Calculated properties

Ru$_{6}$GeAs [R$\bar{3}$m] | PET-OMat-S (machine-learned potential) | conventional cell volume (hexagonal axes, Z = 3) 343.8 Å³
In2GaAlO6 [P-6m2] | DFT (PBE) | unit cell volume 115.7 Å³ | number of formula units Z 1
NaRuO$_{2}$F$_{2}$ [I4$_{1}$md] | DFT (r2SCAN) | volume of the unit cell 278.6 Å³ | number of atoms in the cell 24
Ca$_{2}$Nb$_{4}$IrPt$_{3}$ [Amm2] | DFT (r2SCAN) (remark: doubtful: it relaxed to a cell whose proportions differ from the given one's by over 8%) | unit cell volume (20 atoms) 423.5 Å³
ZnTa$_{2}$O$_{6}$ [C2] | DFT (PBEsol) | cell volume V (Z = 2) 222.2 Å³ | volume per atom 12.34 Å³
UGa3 [Pm-3m] | DFT (LDA) | cell volume (Z = 1) 71.86 Å³
Sc$_{6}$Al$_{2}$ON [Fm$\bar{3}$m] | DFT (r2SCAN) | unit cell volume (40 atoms) 675.2 Å³ | volume per atom 16.88 Å³
hexagonal close-packed Mg | DFT (r2SCAN) | cell volume V 45.17 Å³ | number of atoms in the cell 2
AlGa$_{4}$NPAs$_{3}$ [Cm] | hybrid DFT (HSE06) | volume of the unit cell 392.6 Å³ | number of atoms in the cell 20
Cu$_{2}$Te [C2/c] | SevenNet-l3i5 (machine-learned potential) | cell volume V (Z = 4) 297.3 Å³
BaSr [P-6m2] | DFT (r2SCAN) | volume of the unit cell 123.3 Å³ | number of formula units Z 1
UCo$_{2}$Ge$_{2}$ [I4/mmm] | DFT (r2SCAN) (remark: doubtful) | unit-cell volume 160.1 Å³ | number of formula units Z 2
rhombohedral B4C [R-3m] | r2SCAN-L | volume of the unit cell (hexagonal axes, Z = 9) 332.6 Å³
Hf$_{3}$Ni$_{2}$Si$_{2}$Ge$_{2}$ [Cm] | hybrid DFT (HSE06) | volume of the conventional unit cell (18 atoms) 278.3 Å³ | volume per atom 15.46 Å³
Se [C2/m] | DFT (r2SCAN) | cell volume 137.6 Å³ | number of atoms in the cell 6 | volume per atom 22.93 Å³
BaSr3Te4 [P4/mmm] | r2SCAN+D4 | cell volume 312.2 Å³ | number of formula units Z 1
MnCrO$_{2}$ [I$\bar{4}$2d] | r2SCAN+U | volume of the conventional unit cell 192.5 Å³ | number of atoms in the cell 16
AuIn2 [P-3m1] | DFT (LDA) | unit cell volume (Z = 1) 65.55 Å³ | volume per atom 21.85 Å³
TcBr3 [Pmmn] | r2SCAN+rVV10 | unit cell volume 436.5 Å³ | number of atoms in the cell 16 | volume per atom 27.28 Å³
Sc$_{2}$Y [I4/mmm] | OFR2 | conventional cell volume 161.0 Å³ | number of atoms in the cell 6 | volume per atom 26.84 Å³
Al$_{4}$BSb$_{5}$ [Imm2] | PET-MAD-S 1.6+D3(BJ) (machine-learned potential) | cell volume 531.0 Å³ | number of atoms in the cell 20
ordered HgSe$_{0.5}$Te$_{0.5}$ [R3m] | DFT (r2SCAN) | cell volume (hexagonal axes) 779.3 Å³ | number of atoms in the cell 24
La$_{2}$PtPdP$_{2}$ [P$\bar{6}$m2] | rMS-RPBEl | unit cell volume (6 atoms) 126.2 Å³
Co$_{2}$(AsO$_{4}$)(OH) [Pnnm] | r2SCAN+U | unit cell volume 433.4 Å³ | number of atoms in the cell 36 | volume per atom 12.04 Å³
K$_{2}$PdS$_{2}$ [Pbam] | PET-OMAD-S (machine-learned potential) | unit cell volume (10 atoms) 238.6 Å³
CrAl$_{3}$ [I4/mmm] | PET-OMat-S (machine-learned potential) | volume of the unit cell 115.9 Å³ | number of formula units Z 2
K$_{2}$CuFeF$_{6}$ [Fm$\bar{3}$m] | DFT (r2SCAN) | unit cell volume (40 atoms) 549.2 Å³
Al$_{4}$P$_{2}$AsSb [Pmm2] | DFT (PBEsol) | unit cell volume 184.4 Å³ | number of atoms in the cell 8 | volume per atom 23.05 Å³
Cd$_{4}$SeS$_{3}$ [Pmn2$_{1}$] | r2SCAN+rVV10 | unit cell volume 413.4 Å³ | number of formula units Z 2 | volume per atom 25.84 Å³
(SF$_{6}$)(F$_{2}$) [R$\bar{3}$] | r2SCAN+rVV10 | volume of the unit cell (hexagonal axes) 733.9 Å³ | number of atoms in the cell 54 | volume per atom 13.59 Å³
Fe$_{5}$Co$_{6}$In [Immm] | DFT (PBEsol) | volume of the conventional unit cell (24 atoms) 278.5 Å³
Dy$_{3}$CuGeSe$_{7}$ [P6$_{3}$] | DFT (r2SCAN) | unit-cell volume 559.2 Å³ | number of atoms in the cell 24